First-principles data

Task: estimate the HSE06 with spin–orbit coupling result for free holes in kesterite SnZnAg2Te4.
Answer: thermopower S with 1e+18 carriers/cm³ at 600 K 528 uV/K, thermopower S with 1e+19 carriers/cm³ at 600 K 335 uV/K, thermopower S with 1e+20 carriers/cm³ at 600 K 163 uV/K and thermopower S with 1e+21 carriers/cm³ at 600 K 57 uV/K